First-principles data

ordered Hf0.25Zr0.75CoNiIn [P-43m]
functional: PBEsol+DMFT
electronic heat capacity coefficient γ: 19.428 mJ/(mol K²)

AgNi2Sn4 [R-3m]
functional: PBEsol+DMFT
electronic heat capacity coefficient γ: 6.888 mJ/(mol K²)

HfMoPdTi [P4mm], (001)-plane biaxial strain: +3.6%
functional: PBEsol+DMFT
electronic heat capacity coefficient γ: 7.884 mJ/(mol K²)

Zr6NiGa2 [P-62m]
functional: PBEsol+DMFT
electronic heat capacity coefficient γ: 24.588 mJ/(mol K²)

S2Se2SnV [P-3m1]
functional: PBEsol+DMFT
electronic heat capacity coefficient γ: 26.106 mJ/(mol K²)

Sr2CaTcO6 [I4/m]
functional: PBEsol+DMFT
electronic heat capacity coefficient γ: 27.29 mJ/(mol K²)

MoFe3B4 [P-1]
functional: PBEsol+DMFT
electronic heat capacity coefficient γ: 59.664 mJ/(mol K²)

AlCo2Ni [P4/mmm], -3% [110] uniaxial strain, lateral dimensions fixed
functional: PBEsol+DMFT
electronic heat capacity coefficient γ: 53.56 mJ/(mol K²)

Cr3W (110) [Fm-3m], 6.2 Å thick film
functional: PBEsol+DMFT
electronic heat capacity coefficient γ: 14.772 mJ/(mol K²)

Pt3Ti2 [Fmmm]
functional: PBEsol+DMFT
electronic heat capacity coefficient γ: 8.080 mJ/(mol K²)

Cl5Cs2Ni [P4/mmm]
functional: PBEsol+DMFT
electronic heat capacity coefficient γ: 13.424 mJ/(mol K²)

Al5Cu2, (101) surface slab, about 8 Å thick, with cobalt in place of the outermost copper
functional: PBEsol+DMFT
electronic heat capacity coefficient γ: 16.758 mJ/(mol K²)

C11b NbSi2, [100]–[001] shear strain: +2.25%
functional: PBEsol+DMFT
electronic heat capacity coefficient γ: 2.268 mJ/(mol K²)
measured: unstrained NbSi2 (P6222): Sommerfeld coefficient 3.45 mJ/(mol K²) (low-temperature specific heat)

Ge2NbSc2Ti [P-4m2]
functional: PBEsol+DMFT
electronic heat capacity coefficient γ: 14.616 mJ/(mol K²)

O2SbTi3 [P-3m1], pressurized to 3 GPa
functional: PBEsol+DMFT
electronic heat capacity coefficient γ: 17.988 mJ/(mol K²)

CGaHfNb [P-6m2]
functional: PBEsol+DMFT
electronic heat capacity coefficient γ: 2.744 mJ/(mol K²)

beta-MoGe2 [I4/mmm]
functional: PBEsol+DMFT
electronic heat capacity coefficient γ: 1.314 mJ/(mol K²)

V6O [P-31m]
functional: PBEsol+DMFT
electronic heat capacity coefficient γ: 35.119 mJ/(mol K²)

Se6TiV2 [C2/m]
functional: PBEsol+DMFT
electronic heat capacity coefficient γ: 41.337 mJ/(mol K²)

Ta2Ti2W3 [R-3m]
functional: PBEsol+DMFT
electronic heat capacity coefficient γ: 22.519 mJ/(mol K²)

Al2Co3Ti5 [P4/mmm]
functional: PBEsol+DMFT
electronic heat capacity coefficient γ: 48.78 mJ/(mol K²)

CuIn3Mg3Ni2 [P-62m]
functional: PBEsol+DMFT
electronic heat capacity coefficient γ: 7.056 mJ/(mol K²)

GaMnV [I4mm]
functional: PBEsol+DMFT
electronic heat capacity coefficient γ: 14.196 mJ/(mol K²)

HO2PbV [P4/mmm]
functional: PBEsol+DMFT
electronic heat capacity coefficient γ: 28.455 mJ/(mol K²)

Co3Ni2Pd [P-6m2]
functional: PBEsol+DMFT
electronic heat capacity coefficient γ: 155.88 mJ/(mol K²)

GeNbTa (001) [Pnma], 8.4 Å thick film
functional: PBEsol+DMFT
electronic heat capacity coefficient γ: 3.288 mJ/(mol K²)

Ag5Ni [Cmmm]
functional: PBEsol+DMFT
electronic heat capacity coefficient γ: 10.188 mJ/(mol K²)

AlCV2 MAX phase [P6_3/mmc], +4.5% axial strain in the [1-100] direction
functional: PBEsol+DMFT
electronic heat capacity coefficient γ: 7.056 mJ/(mol K²)
measured: unstrained AlCV2 (MAX phase, P63/mmc): Sommerfeld coefficient 9.08 mJ/(mol K²) (low-temperature heat capacity)

FeNbScSi2 [C2/m]
functional: PBEsol+DMFT
electronic heat capacity coefficient γ: 11.240 mJ/(mol K²)

NiSiZn2 [I4/mmm]
functional: PBEsol+DMFT
electronic heat capacity coefficient γ: 3.680 mJ/(mol K²)

TaWMoP3 [R3]
functional: PBEsol+DMFT
electronic heat capacity coefficient γ: 7.182 mJ/(mol K²)

CuNiSb2 [P-3m1]
functional: PBEsol+DMFT
electronic heat capacity coefficient γ: 3.968 mJ/(mol K²)